{"compound": "As5 Cu1 Mg1 Si1 Sn2", "space_group": "P1", "method": "DFT (r2SCAN)", "cell volume per atom [Å³/atom]": 24.7}
{"compound": "Cr3 Li2 O8 W1", "space_group": "Cc", "method": "r²SCAN+U", "spontaneous magnetization [T]": 0.33}
{"compound": "Ag1 Cl4 K2", "space_group": "P4/mmm", "method": "hybrid DFT (HSE06)", "calculated band-gap energy [eV]": 1.65}
{"compound": "Mn1 Rh1 Ru1 Sb1", "space_group": "F-43m", "method": "DFT (r2SCAN)", "ρ [g/cm^3]": 10.4}
{"compound": "Ag2 Pb1 Se4 Zn1", "space_group": "I-4", "method": "PBEsol+D3(BJ)", "formation energy [eV atom⁻¹]": -0.14}
{"compound": "Cd2 Cs2 Mg1 Te4", "space_group": "C2/m", "method": "r²SCAN+rVV10 shifted to the HSE06 gap", "n(0)": 2.45, "high-frequency relative permittivity": 6.02, "index of refraction at 589 nm": 2.68, "birefringence in the long-wavelength limit": 0.102, "Δn(589 nm)": 0.168, "threshold energy for direct absorption of 1 per micrometer [eV]": 2.56}
{"compound": "Al1 C1 O1 Sc1", "space_group": "P6₃mc", "method": "DFT (r2SCAN)", "principal EFG component V_zz at the Sc site [×10²¹ V/m²]": 1.59, "asymmetry parameter of the electric field gradient at Sc": 0.00, "size of the Sc NMR quadrupolar coupling C_Q [MHz]": 8.44, "highest NQR transition frequency for Sc [MHz]": 1.81, "principal EFG component V_zz at the Al site [×10²¹ V/m²]": -0.016, "asymmetry parameter of the electric field gradient at Al": 0.00}
{"compound": "MnSiON", "space_group": "Pca21", "method": "hybrid DFT (HSE06)", "calculated E_g^dir [eV]": 0.39}
{"compound": "Cs2Cu2TiS4", "space_group": "P42/mcm", "method": "r²SCAN+rVV10", "number of 5p electrons per cesium atom in filled states": 6.0, "centroid of the occupied Cs 5p PDOS (E_VBM = 0) [eV]": -8.62, "number of 3d electrons per copper atom in filled states": 9.7, "centroid of the occupied Cu 3d PDOS (E_VBM = 0) [eV]": -1.79, "number of 3d electrons per titanium atom in filled states": 2.8, "centroid of the occupied Ti 3d PDOS (E_VBM = 0) [eV]": -2.61}
{"compound": "Br4 Ga1 K1 Rb2", "space_group": "P2/m", "method": "r²SCAN+rVV10", "m_e* along b [m0]": 0.38, "electron effective mass at 14° from [101] [m0]": 0.72, "electron effective mass at 14° from [10−1] [m0]": 2.5}
{"compound": "Bi1 Br6 Li2 Na1", "space_group": "R3", "method": "r²SCAN+rVV10 shifted to the HSE06 gap", "threshold energy for direct absorption of 1 per micrometer [eV]": 4.37, "calculated absorption edge offset above E_g [eV]": 0.23, "threshold energy for direct absorption of 10 per micrometer [eV]": 4.39, "optical absorption coefficient for vertical transitions at a wavelength of 589 nm [per μm]": 0.00, "photovoltaic efficiency limit of a 0.5 μm film from direct optical transitions [%]": 0.0}
{"compound": "Cd1 Cl6 Fe1 K2", "space_group": "P-1", "method": "hybrid DFT (HSE06)", "calculated band-gap energy [eV]": 3.40}
{"compound": "Cd4 Hg1 Se2 Te3", "space_group": "R3m", "method": "Stillinger-Weber (force field)", "cell volume per atom [Å³/atom]": 31.3}
{"compound": "ScCl₃ (scandium trichloride)", "space_group": "C2/m", "method": "r²SCAN+rVV10", "shear modulus G [GPa]": 9, "Young's modulus E [GPa]": 24}
{"compound": "As1 Cl1 Te1", "space_group": "P6₃mc", "system": "-1.2% axial strain in the [1-100] direction", "method": "LDA+SOC", "calculated band-gap energy [eV]": 0.87}
{"compound": "Cu₃Au (111)/ZnTiO₃ (10−14) interface", "method": "r²SCAN+rVV10", "remark": "this method failed a lab check: a work of adhesion's change between two substrates", "work of separation W_sep [J/m2]": 0.96, "work of adhesion (capped at twice the metal surface energy) [J/m2]": 0.96, "θ_c [deg]": 114}
{"compound": "C₇H₁₀NO₅P", "space_group": "P-1", "method": "r²SCAN+rVV10", "mean net atomic charge of C from Bader analysis [e]": 0.28, "mean net atomic charge of H from Bader analysis [e]": 0.26, "mean net atomic charge of P from Bader analysis [e]": 3.66, "mean net atomic charge of O from Bader analysis [e]": -1.40, "mean net atomic charge of N from Bader analysis [e]": -1.19}
{"compound": "Al1 Au1 Ga1 Nb1", "space_group": "Pmmm", "method": "DFT (r2SCAN)", "interband part of Im ε(ω) at a photon energy of 3 eV": 15, "interband part of Im ε(ω) at a photon energy of 5 eV": 16}
{"compound": "Fe5 Ge1 Ni6", "space_group": "P4/mmm", "method": "DFT (r2SCAN)", "formation energy [eV atom⁻¹]": -0.11}
{"compound": "α-Pt₂Si (100)/cubic GaSb (100)", "method": "r²SCAN+rVV10 with HSE06 band edges", "remark": "this method failed a lab check: a barrier's change between two metals on one substrate", "E_c − E_F at the interface [eV]": 0.431, "E_F − E_v at the interface [eV]": 0.183}
{"compound": "Eu1 Lu2 S3", "space_group": "P-3m1", "method": "hybrid DFT (HSE06)", "calculated band-gap energy [eV]": 0.00}
{"compound": "In3AlSb4", "space_group": "I-42m", "system": "Al vacancy, in the growth that favours it most", "method": "r²SCAN+rVV10 with HSE06 band edges", "charge-state -1 formation energy (E_F at the VB maximum) [eV]": 2.46, "charge-state -2 formation energy (E_F at the VB maximum) [eV]": 2.81, "charge-state -3 formation energy (E_F at the VB maximum) [eV]": 3.39}
{"compound": "Cu1 O10 P2 Ti2", "space_group": "P2₁/c", "method": "DFT (r2SCAN)", "RMS atomic displacement (Cu, a axis, 298 K) [Å]": 0.078, "Cu rms displacement from equilibrium along b, ⟨u_b²⟩^(1/2), at 298 K [Å]": 0.092, "root-mean-square displacement of copper along the c axis at 298 K [Å]": 0.078, "RMS atomic displacement (Ti, a axis, 298 K) [Å]": 0.069, "Ti rms displacement from equilibrium along b, ⟨u_b²⟩^(1/2), at 298 K [Å]": 0.069, "root-mean-square displacement of titanium along the c axis at 298 K [Å]": 0.070}
{"compound": "Dy1 Se6 Tl3 Y2", "space_group": "C2/m", "method": "hybrid DFT (HSE06)", "remark": "4f levels left out", "calculated E_g^dir [eV]": 2.25, "calculated E_g^SOC [eV]": 1.67, "calculated smallest same-k valence-to-conduction gap with SOC [eV]": 2.01}
{"compound": "F2 Sr2 Te1", "space_group": "I4/mmm", "method": "AFQMC on the volume (against r²SCAN)", "ΔV/V (AFQMC − DFT) [%]": -0.6}
{"compound": "Cs2 I3 K1 (11-20) surface", "space_group": "P-3m1", "system": "10.5 Å thick", "method": "r²SCAN+D3(BJ)+SOC", "surface ionization energy [eV]": 5.23}
{"compound": "Fe5 Hf6 Tc1", "space_group": "Immm", "method": "DFT (r2SCAN)", "formation energy [eV atom⁻¹]": -0.20}
{"compound": "Mo4 O12 Sr1", "space_group": "Im-3m", "method": "r²SCAN+U", "formation energy [eV atom⁻¹]": -2.11}
{"compound": "HfSnS2Se2", "space_group": "Cm", "method": "r²SCAN+D3(BJ)", "ρ [g/cm^3]": 5.851, "average nearest-neighbor distance [Å]": 2.578, "a [Å]": 13.73, "unit cell dimension b [Å]": 3.707, "cell length c [Å]": 6.516, "cell angle beta (conventional cell) [deg]": 117.3}
{"compound": "Ge1 Nb1 O4", "space_group": "Cmmm", "system": "(001)-plane biaxial strain: -2%", "method": "DFT (PBEsol)", "electronic DOS in a window of about ±0.2 eV centered on the Fermi energy [states/eV per atom]": 0.250, "ΔE vs. the undeformed cell [meV atom⁻¹]": 12.18, "mean in-plane normal stress in the tension-positive convention [GPa]": -9.070}
{"compound": "Ag1 Au3 Pd4", "space_group": "P2/m", "method": "DFT (r2SCAN)", "formation energy [eV atom⁻¹]": -0.08}
{"compound": "Co2 Cu2 In3 Sb3", "space_group": "P3m1", "method": "optPBE-vdW", "formation energy [eV atom⁻¹]": 0.04}